Ag$_2$MgSiSe$_4$ [I$\bar{4}$2m] by an optimally tuned hybrid (PBE-based) → tuned fraction of short-range exact exchange 34.7 %, spatial spread of the Wannier orbital on which the hybrid functional is tuned 2.35 Å²